First-principles data

Q: What does r2SCAN+rVV10 shifted to the HSE06 gap give for C14H14IN3O2 (space group P-1)?
A: The refractive index at 589 nm (at 28° from b) is 1.71, the refractive index at 589 nm (at 36° from a) is 1.77 and the refractive index at 589 nm (at 22° from c) is 1.99.

Q: What does r2SCAN meta-GGA give for Co2Si3 (space group P-4c2)?
A: The net moment is 0.2 μB/atom.

Task: estimate the r2SCAN meta-GGA result for CuAlO(AsO4) (space group P2_1/c).
Answer: mean on site force constant (Cu) 209 N/m, mean on site force constant (Al) 446 N/m, mean on site force constant (As) 794 N/m and mean on site force constant (O) 299 N/m

Task: estimate the r2SCAN+rVV10 result for Ba2P7I (space group P2_1/m) (at a temperature of 300 K).
Answer: frequency below which heat is carried in 100 nm grains (50%) 43 cm-1 and frequency below which heat is carried in 100 nm grains (90%) 89 cm-1

Q: What does r2SCAN meta-GGA give for LaAu2Si2 (space group I4/mmm)?
A: The energy of formation is -0.7 eV/atom.

Q: What does HSE06 hybrid DFT give for Cs2SrGeBr6 (space group Fm-3m)?
A: The computed least direct gap is 4.03 eV and the computed band gap with spin-orbit coupling is 4.00 eV.

Q: What does r2SCAN + spin-orbit coupling give for Ni2RuRh5 (space group I4/mmm)?
A: The spin magnetisation is 0.68 T.

Task: estimate the r2SCAN + spin-orbit coupling result for Rb2Li2ZrSe4 (space group C2/m).
Answer: valence spin splitting 0.00 meV, valence spin splitting coefficient α 0.00 eV Å, conduction spin splitting 0.00 meV and conduction spin splitting coefficient α 0.00 eV Å

Q: What does HSE06 hybrid DFT give for Ca substituting for Au in L12 AuCu3 (space group Pm-3m) (1 in 8)?
A: The density of states within about 0.4 eV of the Fermi level is 0.244 states/eV per atom.

Task: estimate the r2SCAN meta-GGA result for Cr2Ni3Rh3 (space group Pmmm).
Answer: net moment 0.3 μB/atom

Q: What does r2SCAN meta-GGA give for Hf5RhSb2 (space group I4/mcm)?
A: The energy of formation is -0.6 eV/atom.

Q: What does HSE06 hybrid DFT give for KVSbI6 (space group P312)?
A: The sizes of the largest moments within atomic spheres (V) is 2.69 μB.

Task: estimate the r2SCAN meta-GGA result for TiNbAl2 (space group P4/mmm) (SL with (m, n) = (3, 3)).
Answer: energy of formation -0.4 eV/atom

Task: estimate the r2SCAN+rVV10 and r2SCAN result for C6H15NO8 (space group P2_1).
Answer: elastic constant (C11) 29.4 GPa, elastic constant (C12) 20.6 GPa, elastic constant (C13) 14.8 GPa, elastic constant (C22) 84.1 GPa, elastic constant (C23) 12.3 GPa and elastic constant (C33) 28.8 GPa

Q: What does HSE06 + spin-orbit coupling give for GeAs2Te4 (space group R-3m)?
A: The electron mass in the lightest direction is 0.11 m_e, the electron mass in the heaviest direction is 0.71 m_e, the electron density of states mass is 0.23 m_e, the effective density of conduction states at 300 K is 2.8e+18 per cm³, the hole mass is 0.15 m_e and the hole mass in the lightest direction is 0.14 m_e.

Q: What does DFT (PBEsol) give for Li2O (space group Pnma) (+1.2% biaxial strain in the (001) plane)?
A: The static permittivity is 16.
When unstrained Li2O (Fm-3m) is measured, the static permittivity is 6 (at 7-15 GHz, before irradiation, microwave cavity perturbation).